DFT results

* MgZnO2 (Cmmm): PBEsol unit cell volume 198.2 Å³, number of formula units Z 4
* RhPt2Si (C2/m): MACE-MPA-0 (machine-learned potential) unit cell volume 232.2 Å³, number of atoms in the cell 16